Computed values

SrMg3SnN4 (Cm); DD-RSH-CAM with spin-orbit coupling; theoretical energy gap: 2.5 eV
Ba2Zn4InSn3 (P-4m2); DFT-r2SCAN; Zn–Sn nearest-neighbor distance: 2.69 angstrom; Zn–In nearest-neighbor distance: 2.83 angstrom; Ba–Sn nearest-neighbor distance: 3.57 angstrom
Co4PtNi3 (R3m), (11-20) surface, 5.1 Å film; DFT-PBEsol; total magnetic moment per atom: 1.2 Bohr magnetons per atom
NiTeSe (Cm); r2SCAN+rVV10; real part ε1 of the complex permittivity for 633 nm light: -4.9; ε2 at 633 nm: 22